Computed values

compound & space group & case & theory & remark & result \\
\hline
Ge4Te2SeS & Fmm2 & - & HSE06 & - & calculated direct gap E$_g$^dir 0.29 eV; calculated E$_g$ (with SOC) 0.10 eV; calculated SOC-corrected minimum direct gap 0.25 eV \\
SrBi2O4 & R-3m & +4.5% uniaxial strain along [11-20], other dimensions held & rVV10 & - & strain energy per atom 13.72 meV/atom; axial stress under uniaxial loading (tensile positive) 4.732 GPa \\
TiSe$_{0.514}$S$_{1.486}$ & P$\bar{3}$m1 & disordered solid solution & r2SCAN+rVV10 & - & average Ti–S bond length 2.42 Å; average Ti–Se bond length 2.55 Å \\
Bi4Ge3O12 & I-43d & Sn on Bi's site & r2SCAN with HSE06 band edges & - & zero-phonon line (ZPL) for electron capture at q = 0 2.59 eV; Franck–Condon shift for electron capture at charge 0 1.07 eV; ⟨ħω⟩ (e⁻ capture, initial q = 0) 54 meV; lower bound to the Huang-Rhys S factor for electron capture at a centre in charge state 0 20.1; classical activation energy for non-radiative electron capture by a centre of charge 0 0.53 eV; vertical emission energy for radiative electron capture by the 0 state 1.51 eV \\
A-type praseodymium(III) oxide & - & electron carriers & HSE06 & - & largest ratio of power factor to scattering time at room temperature with a thermopower of at least 100 μV/K in magnitude 6.8 ×10¹⁰ W/(m K² s) \\
monoclinic Ni$_2$GaS$_3$ & Cc & - & r2SCAN+U and PBEsol+U & - & second-order elastic constant C$_{46}$ -8.3 GPa \\
monoclinic K$_3$ZnF$_6$ & P2$_1$/c & - & r2SCAN & - & μ$_{0M}$ 0.072 T; spin polarization at E$_F$ -100 % \\
orthorhombic Ag$_2$BiSbSe$_4$ & Imma & silver-site strontium, 4a site at (0, 0, 0) & HSE06 & further charges may be stable & ε(+/0) − E$_v$ 0.66 eV; E$_c$ − ε(+/0) 0.00 eV \\